At the r2SCAN+rVV10 level, ZnPtTeO6 (P-31c, no. 163) shows a formation energy from the elements of -1.10 eV/atom.
According to HSE06 hybrid DFT, Sc2TiO (Cmmm, no. 65) has a formation energy from the elements of -1.41 eV/atom.
According to SevenNet-l3i5 (machine-learned potential), CoAlCl6 (C2/c, no. 15) (remark: doubtful: it includes the strain energy of another functional's geometry) has a formation energy from the elements of -1.00 eV/atom.
According to r2SCAN meta-GGA, FeNi6 (Immm, no. 71) (remark: doubtful: it includes the strain energy of another functional's geometry) has a formation energy from the elements of -0.04 eV/atom.